SrAg(SeO3)2 [C2/c], at 600 K
functional: r²SCAN
phononic part of the thermal conductivity: 1.2 W m-1 K-1
isotopically pure lattice thermal conductivity: 1.2 W m-1 K-1
lattice contribution to the thermal conductivity with 100 nm grains: 1.1 W m-1 K-1
lattice thermal diffusivity: 0.52 mm²/s
isochoric heat capacity per unit volume: 2.35 MJ/(m³ K)
mode-heat-capacity-weighted average anharmonic linewidth as a percentage of frequency: 7.5

Cr₂O₆Pt [Pnnm], at T = 600 K
functional: r2SCAN+U
phonon thermal conductivity along the a axis: 7.6 W m-1 K-1
lattice thermal conductivity along the b axis: 15 W m-1 K-1
lattice thermal conductivity along the c axis: 13 W m-1 K-1

inverse trirutile Cr₂O₆W [P4₂/mnm], at T = 300 K
functional: r2SCAN+U
phonon thermal conductivity along the a axis: 26 W m-1 K-1
lattice thermal conductivity along the b axis: 26 W m-1 K-1
lattice thermal conductivity along the c axis: 28 W m-1 K-1

spinel magnesium scandium selenide [Fd3̄m], at T = 300 K
functional: r²SCAN
phononic part of the thermal conductivity: 7.1 W m-1 K-1
isotopically pure lattice thermal conductivity: 7.2 W m-1 K-1
lattice contribution to the thermal conductivity with 100 nm grains: 3.7 W m-1 K-1
lattice thermal diffusivity: 4.6 mm²/s
isochoric heat capacity per unit volume: 1.56 MJ/(m³ K)
mode-heat-capacity-weighted average anharmonic linewidth as a percentage of frequency: 1.2

dolomite (calcium magnesium carbonate), at T = 300 K
functional: r²SCAN
phononic part of the thermal conductivity: 7.2 W m-1 K-1
isotopically pure lattice thermal conductivity: 7.2 W m-1 K-1
lattice contribution to the thermal conductivity with 100 nm grains: 5.6 W m-1 K-1
lattice thermal diffusivity: 3.0 mm²/s
isochoric heat capacity per unit volume: 2.40 MJ/(m³ K)
mode-heat-capacity-weighted average anharmonic linewidth as a percentage of frequency: 1.8
measured: thermal conductivity = 5.3 W/(m K) (dolomite, 293 K, mineral cement in sandstone)

verneite (Al₂Ca₃F₁₄Na₂), at T = 300 K
functional: r²SCAN
phononic part of the thermal conductivity: 1.1 W m-1 K-1
isotopically pure lattice thermal conductivity: 1.1 W m-1 K-1
lattice contribution to the thermal conductivity with 100 nm grains: 1.1 W m-1 K-1
lattice thermal diffusivity: 0.42 mm²/s
isochoric heat capacity per unit volume: 2.70 MJ/(m³ K)
mode-heat-capacity-weighted average anharmonic linewidth as a percentage of frequency: 5.6

In₂P₄SnZn [I4̄2m], at T = 600 K
functional: r²SCAN
phononic part of the thermal conductivity: 16 W m-1 K-1
isotopically pure lattice thermal conductivity: 16 W m-1 K-1
lattice contribution to the thermal conductivity with 100 nm grains: 6.3 W m-1 K-1
lattice thermal diffusivity: 9.3 mm²/s
isochoric heat capacity per unit volume: 1.67 MJ/(m³ K)
mode-heat-capacity-weighted average anharmonic linewidth as a percentage of frequency: 0.93

NiO₄PtZn [Imma], at T = 300 K
functional: r2SCAN+U
phononic part of the thermal conductivity: 36 W m-1 K-1
isotopically pure lattice thermal conductivity: 37 W m-1 K-1
lattice contribution to the thermal conductivity with 100 nm grains: 13 W m-1 K-1
lattice thermal diffusivity: 13 mm²/s
isochoric heat capacity per unit volume: 2.85 MJ/(m³ K)
mode-heat-capacity-weighted average anharmonic linewidth as a percentage of frequency: 0.78